Simulation summary

1. Th4Ge3N2 in C2/m: r²SCAN colour CIELAB (L*) 70, colour CIELAB (a*) 5, colour CIELAB (b*) -2, colour CIELAB (C*) 6
2. NiPdZnIn in F-43m, No. 216: r²SCAN elastic constant (C11) 151 GPa, elastic constant (C12) 144 GPa, elastic constant (C44) 58.4 GPa
3. Ba3SrTaNbO9 in P3m1, No. 156, biaxial ε_∥ = +1%, (0001) plane: GW (G0W0@HSE06) calculated smallest direct gap 5.336 eV
4. La3TaO7 in P-1, No. 2, evaluated at temperature T = 600 K: r²SCAN lattice thermal conductivity 2.2 W/(m K), isotopically pure lattice thermal conductivity 2.2 W/(m K), lattice thermal conductivity in 100 nm grains 1.9 W/(m K), lattice thermal diffusivity 0.84 mm²/s, isochoric heat capacity 2.57 MJ/(m³ K), heat capacity weighted anharmonic linewidth percent of frequency 6.7
5. Ti3As2 in Pnma: r²SCAN mean Bader basin volume (Ti) 11.8 Å³, mean Bader basin volume (As) 23.7 Å³
6. RaSr2(PO4)2 in R-3m, No. 166: r²SCAN electron effective mass 0.48 m_e
7. ZrVPd6 in P4/mmm, No. 123: r²SCAN mean Bader basin volume (Zr) 12.3 Å³, mean Bader basin volume (V) 10.5 Å³, mean Bader basin volume (Pd) 16.6 Å³
8. VSbO5 in Cc, No. 9: r²SCAN+U magnetic moment 0.00 μB/atom
9. CsNaCdTe2 in I-4m2, No. 119: r²SCAN-L electron effective mass 0.21 m_e
10. LaAsTe in Pnma, No. 62: r²SCAN+rVV10 density 6.64 g/cm³, energy above competing phases -58 meV/atom, cohesive energy 4.79 eV/atom
11. Sn3GeTe4 in P3m1, No. 156: r²SCAN density of states within about 0.4 eV of the Fermi level 0.115 states/eV per atom
12. CoSe2 in P-3m1: r²SCAN+rVV10 resistivity times mean free path along worst axis 25.1 ×10⁻¹⁶ Ω m²